Crystal  Space group  Case  Functional  Theoretical band gap Eg [eV]  measured
ZrV2N  P4/nmm  -  MS-B86bl  0.00  -
Sr3PdBi3  C2/m  -  DFT-HSE06  0.00  -
A15 Cr3Os  -  -  WC  0.00  band gap = 0 eV (A15, a metal, no gap)
InGa6P7  R3  -  DFT-HSE06  2.32  -
Pb3ZrO5  P21/c  -  r2SCAN+rVV10  2.24  -
ordered TiTa0.5Nb1.5  P3m1  -  DFT-r2SCAN  0.00  -
K2Ta3Br9  C2/m  -  DD-r2SCANH with spin-orbit coupling  2.47  -
YTh2H6  P-3m1  -  DFT-PBEsol  0.00  -
ordered FrBr0.75Cl0.25  Pm-3m  -  DFT-HSE06  5.07  -
Cr5Ir  P4/mmm  -1.5% biaxial strain in the (001) plane  DFT-PBEsol  0.00  -
PaIrS4  Cccm  -  DFT-HSE06  1.63  -
Ba2SrSc  Pmmm  -  DFT (LDA)  0.00  -